[r2SCAN+rVV10] Ti3S5Te in P31m, no. 157: unit cell volume (Z = 1) = 189.4 Å³
[DFT-r2SCAN] YHg in Pm-3m, no. 221: unit-cell volume = 50.92 Å³, number of formula units Z = 1
[DFT-PBE] α-gallium germanium telluride: conventional cell volume (hexagonal axes, Z = 6) = 558.5 Å³
[BEEF-vdW] witherite (barium carbonate): conventional cell volume (20 atoms) = 321.0 Å³
[PBE+D3(BJ)] SnPBr in P3m1, no. 156: unit-cell volume (Z = 1) = 78.63 Å³
[CAM-B3LYP] NaMgSb in P4/nmm: cell volume = 161.3 Å³, number of formula units Z = 2
[DFT-r2SCAN] Y3Pt4Ga7 in C2/m: cell volume = 509.6 Å³, number of formula units Z = 2, volume per atom = 18.20 Å³
[DFT-PBEsol] Ra2AgO4 in I4/mmm, no. 139: unit cell volume (Z = 2) = 233.4 Å³